DFT (r2SCAN) predicts that half-Heusler MgNaP has a magnetic moment per atom of 0.00 μB per atom.
DFT (r2SCAN) gives Mo$_2$V$_3$O$_{12}$ [Pbcn] a bulk modulus B of 82 GPa.
r2SCAN+rVV10 predicts that Sb (0001) (R$\bar{3}$m) on MoO$_2$ (101) (P4$_2$/mnm) has an interfacial work of separation of 0.784 J/m^2 and a minimum atom–atom distance between film and substrate of 2.72 Å.
vdW-DF3-opt2 gives La3YS6 [P3m1] an E$_{form}$ of -2.28 eV atom⁻¹.
hybrid DFT (HSE06) gives P$_{\mathrm{In}}$ in CuAu-ordered GaInP$_2$ [P$\bar{4}$m2] a photoluminescence linewidth at 300 K for recombination of a valence-band hole with the defect in charge state +1 of 0.32 eV.
DFT (r2SCAN) gives MnCa$_2$N$_3$ [P$\bar{1}$] (evaluated at temperature T = 300 K) a median mean free path Λ of thermal energy carriers of 18 nm, a median speed of heat-carrying phonons of 3.7 km/s and a median phonon scattering time for heat-carrying modes of 4.4 ps.
DFT (r2SCAN) predicts that Zr$_2$ScBa$_3$O$_9$ [P$\bar{3}$m1] has an E$_{form}$ of -3.41 eV atom⁻¹.
DFT-PBEsol gives TlFe$_6$Ge [P4/mmm] a magnetic moment per atom of 1.69 μB per atom.
DFT (r2SCAN) predicts that Pd$_3$Pr$_2$Ge$_5$ [Ibam] has an absorption cross section per unit volume of a small sphere in water from 400 to 700 nm of 16 μm²/μm³ and an absorption cross section per unit volume of a small sphere in water from 700 to 1350 nm of 5.5 μm²/μm³.
r2SCAN+rVV10 predicts that Rb6RaI8 [Fm-3m] has a volume of 52.1 Å3/atom.
r2SCAN+rVV10 predicts that C$_{12}$H$_9$CoO$_4$ [C2/c] has a ρ of 1.95 g/cm3.
OFR2 predicts that SnCoLa$_3$ [Pm$\bar{3}$m] has a DOS within ~0.2 eV of E$_F$ of 0.715 states/eV per atom.
DFT (r2SCAN) predicts that Al$_4$GaAgS$_8$ [P$\bar{4}$2m] has a per-axis rms displacement of Ag atoms from equilibrium at 298 K of 0.157 Å, a per-axis rms displacement of Ga atoms from equilibrium at 298 K of 0.096 Å, a per-axis rms displacement of Al atoms from equilibrium at 298 K of 0.096 Å and a per-axis rms displacement of S atoms from equilibrium at 298 K of 0.100 Å.
DFT (r2SCAN) predicts that MgSnP$_2$O$_8$ [C2/m] (evaluated at temperature T = 600 K) has a third-order force as a percentage of the second-order force for classical thermal displacements of 18, a four-phonon percentage of the total scattering rate of heat-carrying phonons of 11 and a percentage contribution of tunneling to thermal conductivity of 11.
DFT-PBEsol predicts that a (110)-oriented NiPtCoFe$_3$ surface [P4mm] (5.6 Å thick film) has a WF of 4.96 eV.
DFT (r2SCAN) predicts that Ti$_6$ScBi$_7$O$_{24}$ [P1] has a ⟨V$_{Bader}$⟩(Bi) of 17.7 Å^3, a ⟨V$_{Bader}$⟩(Sc) of 8.7 Å^3, a ⟨V$_{Bader}$⟩(Ti) of 7.2 Å^3 and a ⟨V$_{Bader}$⟩(O) of 12.8 Å^3.
r2SCAN with HSE06 band edges predicts that Fe$_{\mathrm{Ga}}$ in Ga$_2$SbP [I$\bar{4}$2d] has a zero-phonon line for electron capture in charge state 0 of 1.05 eV, a d$_{FC}$ (electron capture, initial charge state 0) of 0.10 eV, a luminescence band maximum for radiative capture of an electron by the defect with charge 0 of 0.96 eV and a FWHM at 300 K of the luminescence from electron capture by a centre of charge 0 of 0.17 eV.
DFT (r2SCAN) predicts that Sn$_8$NiCo$_3$Pd$_2$ [P1] has a volume of 18.6 Å3/atom.
r2SCAN+rVV10 predicts that AgTlTeBr$_6$ [P312] has a band center ε_5s − E$_{VBM}$ of occupied Te states of -11.50 eV, a Te 5p orbital occupancy per atom of 2.8, a Br 4p orbital occupancy per atom of 5.3 and a band center ε_4p − E$_{VBM}$ of occupied Br states of -2.31 eV.
DFT (r2SCAN) predicts that MgMnIn4S8 [R3m] (at 600 K) has a third-order force as a percentage of the second-order force for classical thermal displacements of 27, a four-phonon percentage of the total scattering rate of heat-carrying phonons of 14 and a percentage contribution of tunneling to thermal conductivity of 12.
DFT (r2SCAN) gives Sc2AlB6 [Pbam] an average net Bader charge per Sc atom of 1.61 e, an average net Bader charge per Al atom of 2.25 e and an average net Bader charge per B atom of -0.91 e.
r2SCAN+rVV10 gives Tc$_2$KO$_2$F$_9$ [P2/c] an electron mass 25° off the [101] direction of 8.1 m_0, an electron mass 26° off the [10$\bar{1}$] direction of 14 m_0 and an electron effective mass along [010] of 22 m_0.
DFT (r2SCAN) predicts that AlNi$_6$La$_2$Si [C2/m] has a L* of 81, a redness (a*) of 0.00, a b* value of 8 and a C* (CIELAB color) of 8.
r2SCAN+rVV10 gives interstitial Li in Cd5Te4Se [P3m1] a relaxation volume Ω$_{rel}$ of an interstitial lithium atom of 16.9 Å^3 and a M$_{tot}$(host cell + one Li atom) − M$_{tot}$(host cell) of 0.00 μ_B.